Calculated properties

r2SCAN run on MoNb4C5(310) surface (space group I4/m) (remark: on (310), with the saddle 0.19 eV below the gas) finished: r2SCAN activation energy for H2O dissociation from the gas phase = 0.00 eV